Crystal; Symmetry; Method; Result
MgSn2O5; Cmcm; r2SCAN meta-GGA; "Mg RMS displacement per axis at 0 K 0.051 Å; Sn RMS displacement per axis at 0 K 0.030 Å; O RMS displacement per axis at 0 K 0.056 Å"
Cu2MnGeS4; I-42m; r2SCAN meta-GGA; "Cu RMS displacement per axis at 0 K 0.053 Å; Mn RMS displacement per axis at 0 K 0.051 Å; Ge RMS displacement per axis at 0 K 0.041 Å; S RMS displacement per axis at 0 K 0.050 Å"
K4Y3SbSe8; R-3m; r2SCAN+rVV10; "K RMS displacement per axis at 0 K 0.061 Å; Y RMS displacement per axis at 0 K 0.041 Å; Sb RMS displacement per axis at 0 K 0.041 Å; Se RMS displacement per axis at 0 K 0.044 Å"
K2SiO2(NH2)2; P21/c; r2SCAN meta-GGA; "K RMS displacement per axis at 0 K 0.062 Å; Si RMS displacement per axis at 0 K 0.049 Å; O RMS displacement per axis at 0 K 0.070 Å; N RMS displacement per axis at 0 K 0.070 Å; H RMS displacement per axis at 0 K 0.140 Å"
CsLiSeO4; P31c; r2SCAN meta-GGA; "Cs RMS displacement per axis at 0 K 0.048 Å; Li RMS displacement per axis at 0 K 0.085 Å; Se RMS displacement per axis at 0 K 0.041 Å; O RMS displacement per axis at 0 K 0.074 Å"
SrScO(AsO4); C2/c; r2SCAN meta-GGA; "Sr RMS displacement per axis at 0 K 0.044 Å; Sc RMS displacement per axis at 0 K 0.043 Å; As RMS displacement per axis at 0 K 0.035 Å; O RMS displacement per axis at 0 K 0.060 Å"
Ag3Mn3TiS8; R-3m; r2SCAN meta-GGA; "Ag RMS displacement per axis at 0 K 0.052 Å; Mn RMS displacement per axis at 0 K 0.047 Å; Ti RMS displacement per axis at 0 K 0.064 Å; S RMS displacement per axis at 0 K 0.057 Å"
CrMo2Se2S4; R3m; r2SCAN+rVV10; "Cr RMS displacement per axis at 0 K 0.040 Å; Mo RMS displacement per axis at 0 K 0.032 Å; Se RMS displacement per axis at 0 K 0.040 Å; S RMS displacement per axis at 0 K 0.045 Å"
CuSbAs2; I-42d; r2SCAN+rVV10; "Cu RMS displacement per axis at 0 K 0.049 Å; Sb RMS displacement per axis at 0 K 0.039 Å; As RMS displacement per axis at 0 K 0.044 Å"
Mg2VF6; P4_2/mnm; r2SCAN+U; "Mg RMS displacement per axis at 0 K 0.050 Å; V RMS displacement per axis at 0 K 0.040 Å; F RMS displacement per axis at 0 K 0.060 Å"
AgBF4; Pnma; r2SCAN meta-GGA; "Ag RMS displacement per axis at 0 K 0.052 Å; B RMS displacement per axis at 0 K 0.060 Å; F RMS displacement per axis at 0 K 0.076 Å"
Al4C2SeS; I-4; r2SCAN meta-GGA; "Al RMS displacement per axis at 0 K 0.048 Å; C RMS displacement per axis at 0 K 0.053 Å; Se RMS displacement per axis at 0 K 0.038 Å; S RMS displacement per axis at 0 K 0.047 Å"
CdBe2Se3; Fdd2; r2SCAN meta-GGA; "Cd RMS displacement per axis at 0 K 0.043 Å; Be RMS displacement per axis at 0 K 0.071 Å; Se RMS displacement per axis at 0 K 0.041 Å"
BaCo4InO7; P1; r2SCAN+U; "Ba RMS displacement per axis at 0 K 0.043 Å; Co RMS displacement per axis at 0 K 0.043 Å; In RMS displacement per axis at 0 K 0.034 Å; O RMS displacement per axis at 0 K 0.063 Å"
Sr2ZnP2; Ibam; r2SCAN+rVV10; "Sr RMS displacement per axis at 0 K 0.044 Å; Zn RMS displacement per axis at 0 K 0.046 Å; P RMS displacement per axis at 0 K 0.053 Å"
YInSe2; R-3m; r2SCAN+rVV10; "Y RMS displacement per axis at 0 K 0.041 Å; In RMS displacement per axis at 0 K 0.057 Å; Se RMS displacement per axis at 0 K 0.045 Å"